## CdZnTe2 in I-42d
DFT (PBEsol) results
unit cell volume: 494.3 Å³
number of formula units Z: 4